* Sc2SnSb in R-3m, No. 166: r²SCAN cell volume V (hexagonal axes) 306.0 Å³, number of formula units Z 3
* HfTe in P-6m2: r²SCAN cell volume V 46.89 Å³, number of atoms in the cell 2